DFT results

When SbBPAs in R3m is calculated with r2SCAN+rVV10, the cell volume (hexagonal axes, 12 atoms) is 223.6 Å³.
We ran PBEsol on V₂O₅ in I4/mmm and found that its volume of the unit cell (14 atoms) is 212.8 Å³.